First-principles data

Ba₂Au₄SnSb₃ [#115]
functional: r2SCAN+rVV10
mean net atomic charge of Ba from Bader analysis: 1.33 e
mean net atomic charge of Au from Bader analysis: -0.79 e
mean net atomic charge of Sn from Bader analysis: 0.33 e
mean net atomic charge of Sb from Bader analysis: 0.05 e

TiPt₅Ga (100) [#123], terminated by half a plane of TiPt₂, with Pt₃Ga beneath
functional: r2SCAN meta-GGA
surface formation energy: 2.2 J/m²

Ba2Ga7Ge [P-4m2]
functional: r2SCAN meta-GGA
bare conduction-electron plasma energy E_p: 5.01 eV
lowest principal unscreened plasma frequency: 2.11 eV
energy of the lowest plasmon mode: 12.06 eV
solar absorptance of an opaque sample: 38 %
luminous transmittance of a 10 nm thick film: 17 %
energy width ΔE of the hyperbolic window: 0.00 eV

KNaLiAu3P2 [R3m]
functional: r2SCAN meta-GGA
atomic volume: 22 Å3/atom

KBaNbSe₄ [#11]
functional: r2SCAN+rVV10 shifted to the HSE06 gap
theoretical absorption edge offset above E_g: 0.30 eV
lowest photon energy with direct absorption coefficient α_dir ≥ 10 μm⁻¹: 2.91 eV
absorption coefficient at 589 nm from direct transitions: 0.00 per μm
ideal solar conversion efficiency of a 0.5 micron thick PV cell without phonon-assisted absorption: 7.3 %

K2SnTe3 [Cmce], (110) surface
functional: r2SCAN+rVV10
surface formation energy: 0.3 J/m²

V3Nb3Pt2 [R32], on the lattice of Ta3Nb3Pt2
functional: BLYP
theoretical energy band gap: 0.0 eV

Ti₂VGaC [#123]
functional: r2SCAN meta-GGA
net magnetic moment μ: 0.0 μ_B/atom

AgI3O8 [Pnc2], interstitial H
functional: HSE06 hybrid DFT
(+/-) defect level above the top of the valence band: 2.08 eV
(+/-) defect level below the bottom of the conduction band: 1.65 eV

Gd(IO3)3 [P21/c]
functional: r2SCAN meta-GGA
d_NN(I–O): 1.79 Å
d_NN(Gd–O): 2.28 Å

La₃AlS [#221]
functional: DFT (PBEsol)
minimum optical phonon frequency ω_min at the Γ point (imaginary modes negative): 38.47 cm-1

KAgF4 [I4/mcm], O substituting for F, 12.5% O
functional: r2SCAN meta-GGA
total spin magnetic moment of the cell: 1 μ_B
largest local magnetic moment (spin contribution): 0.870 μ_B

Li₄Be₃(PO₄)₃Cl sodalite, at T = 600 K
functional: r2SCAN meta-GGA
wavenumber below which modes carry 50% of the heat in a polycrystal with 100 nm grains: 81 cm-1
wavenumber below which modes carry 90% of the heat in a polycrystal with 100 nm grains: 228 cm-1

LuScFe₈B₂ [#191]
functional: r2SCAN meta-GGA
ΔH_f: -0.2 eV/atom

Rb2KRhF6 [Fm-3m], electrons
functional: r2SCAN + SOC
peak relaxation-time-normalized power factor at room temperature: 15 ×10¹⁰ W/(m K² s)
peak relaxation-time-normalized power factor at 600 K: 17 ×10¹⁰ W/(m K² s)
peak relaxation-time-normalized power factor at 900 K: 14 ×10¹⁰ W/(m K² s)

Mg₂GeO₄ [#74], at T = 300 K
functional: r2SCAN meta-GGA
intragranular κ_lat along the a axis (grain size 100 nm): 9.1 W/(m·K)
grain-interior phonon thermal conductivity parallel to b at 100 nm grain size: 12 W/(m·K)
intragrain lattice thermal conductivity along c for a grain size of 100 nm: 9.7 W/(m·K)